Simulation summary

Crystal, Symmetry, Method, Result
Ta3TiSi8, C222, MACE-MPA-0 (machine-learned potential), volume of the conventional unit cell (24 atoms) 346.1 Å³
SbGaSeTe₂, #160, PBE+D3(BJ), "volume of the conventional unit cell (hexagonal axes, Z = 3) 405.3 Å³"
L12 HfPt₃, -, DFT (PBEsol), unit-cell volume 63.32 Å³; number of formula units Z 1
Ca₂PbZrO₆, #146, r2SCAN meta-GGA, volume of the conventional unit cell (hexagonal axes) 409.8 Å³; number of atoms in the cell 30; volume per atom 13.66 Å³
SrCa2MoN4, Pmn21, DFT (PBEsol), unit cell volume (16 atoms) 272.2 Å³
BaNbS3, Pm-3m, HSE12s, cell volume V (5 atoms) 113.5 Å³
Sr₂PdCuAs₂, #187, DFT (PBEsol), volume of the unit cell 134.6 Å³; number of formula units Z 1
MgScZr₂, #99, AM05, volume of the unit cell 90.07 Å³; number of atoms in the cell 4; volume per atom 22.52 Å³
aluminum sulfide, #150, vdW-DF3-opt2, unit cell volume 1423 Å³; number of formula units Z 14; volume per atom 20.33 Å³
Hf4GeSn3, P-43m, r2SCAN meta-GGA, volume of the unit cell 263.8 Å³; number of formula units Z 1
TiNbCN, #11, HSE06 hybrid DFT, unit-cell volume (8 atoms) 81.88 Å³
Sc₁₀As₃P₃, #189, r2SCAN meta-GGA, unit cell volume 298.7 Å³; number of formula units Z 1; volume per atom 18.67 Å³
Pb4SSe3, P-6m2, SCAN, volume of the unit cell 277.8 Å³; number of formula units Z 1
Fe₃InSnPb, #38, r2SCAN meta-GGA, unit cell volume (Z = 2) 228.8 Å³
Nb₂Mn₂Ni₂AlGa, #115, DFT (PBEsol), unit cell volume (8 atoms) 103.6 Å³
Zr₅Al, #65, PET-MAD-S 1.6 (machine-learned potential), unit cell volume 263.8 Å³; number of formula units Z 2